Task: estimate the r2SCAN result for CoPdP (space group P4/nmm).
Answer: Co 3d PDOS per atom integrated over occupied states 8.0, cobalt 3d band centre (filled states only, Fermi level at zero) -2.54 eV, Pd 4d PDOS per atom integrated over occupied states 9.2, palladium 4d band centre (filled states only, Fermi level at zero) -3.79 eV, P 3p PDOS per atom integrated over occupied states 3.6 and phosphorus 3p band centre (filled states only, Fermi level at zero) -5.92 eV

Q: What does GFN1-xTB (tight binding) give for spinel ZnGa2O4 (space group Fd-3m)?
A: The atomic volume is 12 Å^3/atom.

Q: What does r2SCAN give for CrTa3Se6 (space group P6322)?
A: The average Bader volume of Cr is 11.2 Å^3, the average Bader volume of Ta is 14.6 Å^3 and the average Bader volume of Se is 24.6 Å^3.

Task: estimate the r2SCAN+U result for InCrO3 (space group R-3) (at 300 K).
Answer: median free path ℓ of the phonons that carry heat 130 nm, median velocity of the phonons responsible for heat conduction 3.5 km s⁻¹ and median lifetime of heat-carrying phonons 30 ps